Computed values

r2SCAN run on Li8As2Po (space group Immm) finished: distance to the next valence band = 0.00 eV
r²SCAN+rVV10 run on K3SbSeS3 (space group R3c) finished: distance to the next valence band = 0.00 eV
r²SCAN+rVV10 run on NaCeBrCl4 (space group C2/m) finished: distance to the next valence band = 0.04 eV
r2SCAN run on ErCoH6 (space group R-3m) finished: distance to the next valence band = 0.00 eV
r²SCAN+rVV10 run on Tl2SmHoS4 (space group P2/m) finished: distance to the next valence band = 0.76 eV
r2SCAN run on NaTmP2O7 (space group C2) finished: distance to the next valence band = 0.17 eV
r2SCAN run on CsPaV2O8 (space group P-3m1) finished: distance to the next valence band = 0.00 eV
r²SCAN+rVV10 run on LiTlHfCl6 (space group P-31c) finished: distance to the next valence band = 0.58 eV